| compound | symmetry | functional | result |
|---|---|---|---|
| Ag5Au4Sn3 | No. 156 | MACE-MPA-0 (machine-learned potential) | unit-cell volume 237.2 Å³; number of atoms in the cell 12 |
| Ga2N2Ti3 | No. 139 | r2SCAN meta-GGA | conventional cell volume 173.3 Å³; number of formula units Z 2 |